formula, space group, method, result
sodium protactinium titanium selenide (Na3Pa2TiSe6), C2/m, r2SCAN, E_f -1.50 eV per atom
ScFe6Ga6, Immm, r2SCAN, maximum local magnetic moment 2.43 μB; saturation magnetic polarisation Js 0.84 T; abs((N_↑ − N_↓)/(N_↑ + N_↓)) at EF 53 %; energy gain of the FM state over the most stable alternative spin configuration 7 meV per magnetic atom